First-principles data

According to HSE, tetragonal TiZrSi (I4/mmm) (+2.4% (001) biaxial strain) has a lowest Γ-point phonon frequency excluding acoustic modes (imaginary reported as negative) of 135.4 cm^-1.
At the r²SCAN level, the (101̄4) facet of rhombohedral SrHfB₂O₆ (R3̄) (terminated by O over O and SrHfB₂O₂) shows a surface energy of 0.90 J m-2.
According to r²SCAN, monoclinic PtSc₂Ge (P2₁/m) has a L* (CIELAB colour) of 77, a redness (a*) of -1, a colour coordinate b* of 7 and a CIELAB chroma C* of 8.
At the HSE level, monoclinic CaSr₂I₆ (C2/m) shows a calculated minimum direct band gap of 4.72 eV, a calculated E_g (with SOC) of 4.26 eV and a calculated min. direct gap (incl. SOC) of 4.45 eV.
At the r2SCAN+U level, orthorhombic VNi₂BO₆ (Pnma) shows an average electron effective mass of 14.00 m_e.
At the PET-OMAD-S (machine-learned potential) level, hexagonal Ga₄ScZr (P6/mmm) (remark: without LO-TO splitting) shows a top zone-centre optical mode of 257 cm^-1.
According to r²SCAN, the (101̄0) facet of hexagonal PtFe₂Ba₃O₉ (P6₃mc) (terminated by a half-occupied layer of Ba₂Fe₂ over O) has a surface energy of 1.04 J m-2.
According to r²SCAN, cubic Ni₇Mn₄Ge₆ (Im3̄m) (remark: the magnetic order is undecided) has a maximum local magnetic moment of 3.99 Bohr magnetons, a net magnetization of 0.00 T, an unsigned degree of spin polarisation at E_F of 0.00 % and an energy of the lowest non-ferromagnetic order relative to the ferromagnetic state of -2 meV per magnetic atom.